FeO(SO₄) [#15] by r2SCAN + spin-orbit coupling -> magnetic anisotropy energy density 0.72 MJ/m³, magnetocrystalline anisotropy (MCA) 0.37 meV per magnetic atom
Rb₂KNa₃Br₆ [#12] by r2SCAN+rVV10 shifted to the HSE06 gap -> E_onset (direct absorption, α = 1/μm) 5.43 eV, calculated energy difference ΔE (absorption onset minus band gap) 0.02 eV, E_onset (direct absorption, α = 10/μm) 6.20 eV, 589 nm absorption coefficient due to k-conserving transitions 0.00 per μm, photovoltaic efficiency limit of a 0.5 μm film from direct optical transitions 0.0 %
BaHBrCl [Pm], -1% biaxial strain in the (001) plane by r2SCAN meta-GGA -> calculated smallest valence-to-conduction band gap at the same k-point 5.629 eV
C₁₂H₈FeN₄S₂ [#15] by r2SCAN+rVV10 -> electron effective mass 1.70 m_0
cubic hafnium(IV) nitride, N self-interstitial (Nᵢ) by r2SCAN with HSE06 band edges -> number of unpaired electrons (q = +1) 0.00, number of unpaired electrons (q = 0) 1, number of unpaired electrons (q = -1) 0.00
SrCa₅O₆ [#12] by HISS -> calculated smallest valence-to-conduction band gap at the same k-point 6.348 eV
MnCoPdAu6 [Cm] by HSE06 hybrid DFT -> calculated band gap 0.00 eV
C7H4OBr2 [P21/m] by r2SCAN+rVV10 -> electron effective mass 4.00 m_0
C24H22K2O12P4 [P-1] by r2SCAN+rVV10 shifted to the HSE06 gap -> n (λ = 589 nm, E at 4° to b) 1.65, principal refractive index at 589 nm (19° from a) 1.80, index of refraction at 589 nm for light polarized 24° from the c-axis 2.11
Ge5SSe2Te2 [Cm] by GGA-PBEsol -> cell volume per atom 23.1 Å3/atom
C₁₀H₁₄O [#36] by r2SCAN+rVV10 -> principal EFG component Vzz at the O site -18.3 ×10²¹ V/m², ηQ(O) 0.32, magnitude of CQ(O) 11.3 MHz, highest-frequency O NQR line 3.34 MHz
Ca₈La₈Fe₈Sn₇SbO₄₈ [#1] by r2SCAN+U (remark: the magnetic order is undecided) -> largest atom-resolved magnetic moment 4.01 μ_B, magnetization 0.01 T, lowest energy among non-FM spin configurations, referenced to FM -18 meV per magnetic atom